Calculated properties

Crystal & Symmetry & Method & Result \\
\hline
Cu2TiO4 & P1 & r2SCAN meta-GGA & volume of the conventional unit cell (77 atoms) 783.9 Å³ \\
Cd2HgS2Se & P3m1 & vdW-DF & cell volume V 174.7 Å³; number of atoms in the cell 6 \\
NbWS2Te2 & P3m1 & r²SCAN+rVV10 & unit cell volume 135.5 Å³; number of atoms in the cell 6 \\
Fe2Co2Ni & I4mm & r2SCAN meta-GGA & unit cell volume (10 atoms) 112.1 Å³ \\
OsIn3 & P42/mnm & r2SCAN meta-GGA & volume of the unit cell 363.8 Å³; number of formula units Z 4 \\
iron monoxide & C2/c & r²SCAN+U & unit cell volume 164.6 Å³; number of atoms in the cell 16 \\
Pt5Au & P4/mmm & HSE06 hybrid DFT & cell volume 93.26 Å³; number of atoms in the cell 6 \\
In4GaPAs4 & Cm & r²SCAN+rVV10 & unit cell volume 527.5 Å³; number of formula units Z 2 \\
Li5TlS4 & Pmm2 & r2SCAN meta-GGA & volume of the conventional unit cell 380.4 Å³; number of atoms in the cell 20; volume per atom 19.02 Å³ \\
Ba2SiS4 & P21/m & DFT (PBEsol) & unit cell volume (Z = 2) 363.8 Å³ \\
PtS & P42/mmc & r2SCAN meta-GGA & volume of the conventional unit cell (Z = 2) 74.68 Å³ \\
cubic Laves phase NpNi2 & - & rVV10 & conventional cell volume 363.2 Å³; number of atoms in the cell 24; volume per atom 15.13 Å³ \\
Na2Sb4O11 & R-3c & r2SCAN meta-GGA & unit cell volume (hexagonal axes, 102 atoms) 1204 Å³ \\
YSc5Rh4 & P4/mmm & r2SCAN meta-GGA & unit cell volume (Z = 1) 190.1 Å³; volume per atom 19.01 Å³ \\
ordered Ga0.4Al0.6As & R3m & DFT (PBE) & conventional cell volume (hexagonal axes) 708.7 Å³; number of atoms in the cell 30 \\
Cd3ZnTe4 & I-42m & r²SCAN+rVV10 & unit-cell volume 525.6 Å³; number of formula units Z 2 \\
WMoTe4 & Pmn21 & rev-vdW-DF2 & conventional cell volume 310.6 Å³; number of formula units Z 2 \\
HfNbSnB & P-3m1 & r2SCAN meta-GGA & unit cell volume (Z = 2) 139.8 Å³ \\
IrPtAg3Al5 & P4mm & BEEF-vdW & conventional cell volume 161.3 Å³; number of formula units Z 1 \\
ScBN2 & R3m & DFT (PBEsol) & volume of the unit cell (hexagonal axes, 24 atoms) 233.6 Å³ \\
Sn3S5Se & R3 & r²SCAN+rVV10 & unit cell volume (hexagonal axes) 639.2 Å³; number of atoms in the cell 27 \\
FrKI2 & R-3m & DFT (PBEsol) & cell volume V (hexagonal axes, Z = 3) 604.8 Å³ \\
NiSn2 & Fm-3m & TM & volume of the unit cell (12 atoms) 235.6 Å³ \\
LiSc4Al3 & Im-3m & r2SCAN meta-GGA & volume of the unit cell 313.1 Å³; number of atoms in the cell 16 \\